DFT results

Within r2SCAN meta-GGA, Ti6ZnGa (space group Pm-3) is found to have a unit cell volume (Z = 1) of 128.3 Å³ and a volume per atom of 16.03 Å³.
GeBi2Te4 (space group I-4m2) was studied in r2SCAN meta-GGA, where its unit cell volume (14 atoms) equals 470.3 Å³ and its volume per atom equals 33.60 Å³.
Within HSE06 hybrid DFT, Cs2SiP2 (space group Ibam) is found to have a cell volume of 672.6 Å³, a number of formula units Z of 4 and a volume per atom of 33.63 Å³.
Within r2SCAN+SOC, Mg3CuAg2 (space group P4/mmm) is found to have a conventional cell volume (6 atoms) of 102.6 Å³.
Within optB86b-vdW, Zr3C2N (space group P-3m1) is found to have a cell volume (6 atoms) of 75.94 Å³.
Nb10Ga3Sn3 (space group Fmm2) was studied in r2SCAN meta-GGA, where its conventional cell volume (Z = 4) equals 1151 Å³.
Y3MnO6 (space group P-1) was studied in r2SCAN+U, where its cell volume V (Z = 2) equals 273.6 Å³.
ZrTi3O8 (space group Cmmm) was studied in r2SCAN+rVV10, where its unit-cell volume equals 262.4 Å³ and its number of atoms in the cell equals 24.
Within HSE06 hybrid DFT, GdSc2ZnN (space group P4/mmm) is found to have a volume of the unit cell (Z = 1) of 94.47 Å³.
Within r2SCAN+D3(BJ)-ATM, In5AlN6 (space group P31m) is found to have a unit-cell volume (12 atoms) of 173.7 Å³.
Within r2SCAN+rVV10, K3Ca2PaTe6 (space group C2/m) is found to have a volume of the unit cell of 859.9 Å³ and a number of formula units Z of 2.
Within HSE06 hybrid DFT, SrAu3Ga2 (space group P6/mmm) is found to have a cell volume of 124.7 Å³ and a number of formula units Z of 1.
Within DFT (PBEsol), Li3Co2VO6 (space group C2/m) is found to have a cell volume V of 195.8 Å³ and a number of formula units Z of 2.
MgCdZr2Zn2 (space group Imma) was studied in HSE06 hybrid DFT, where its cell volume equals 471.9 Å³ and its number of atoms in the cell equals 24.
Within r2SCAN+D3(BJ), Y2SiI2 (space group R-3m) is found to have a cell volume (hexagonal axes, 15 atoms) of 484.9 Å³.
Within r2SCAN meta-GGA, ZrPdSb (space group Pnma) is found to have a unit cell volume (Z = 4) of 236.5 Å³.